Calculated properties

CuRh2O4 in Fd-3m / DFT (PBEsol) / unit cell volume (56 atoms): 616.8 Å³